Simulation summary

a-Si33.33O66.67 (at.%), Ir_Si defect by HSE06 hybrid DFT (remark: this method missed its lab check; a learned potential made the glass; HSE06 spreads holes too much in silica; often inside a band) => site-to-site standard deviation of the vertical transition level (-1 → -2) relative to the valence band maximum 0.51 eV
a-Zr33.33O66.67 (at.%), P_O defect by HSE06 hybrid DFT (remark: this method missed its lab check; a learned potential made the glass) => site-to-site standard deviation of the vertical transition level (0 → +1) relative to the valence band maximum 0.75 eV, site-to-site standard deviation of the vertical transition level (0 → -1) relative to the valence band maximum 0.49 eV, site-to-site standard deviation of the vertical transition level (-1 → 0) relative to the valence band maximum 0.24 eV
a-Al42.86N14.29O42.86 (at.%), H_i defect by HSE06 hybrid DFT (remark: this method missed its lab check in oxides; a learned potential made the glass; only 2 of 6 sites gave a value) => site-to-site standard deviation of the vertical transition level (0 → +1) relative to the valence band maximum 1.30 eV
a-La18.18Si18.18O63.64 (at.%), N_O defect by HSE06 hybrid DFT (remark: this method missed its lab check; a learned potential made the glass) => site-to-site standard deviation of the vertical transition level (0 → +1) relative to the valence band maximum 0.17 eV, site-to-site standard deviation of the vertical transition level (0 → -1) relative to the valence band maximum 0.22 eV, site-to-site standard deviation of the vertical transition level (-1 → 0) relative to the valence band maximum 0.41 eV
a-Hf33.33O66.67 (at.%), Al_i defect by HSE06 hybrid DFT (remark: this method missed its lab check; a learned potential made the glass) => site-to-site standard deviation of the vertical transition level (+1 → +2) relative to the valence band maximum 0.47 eV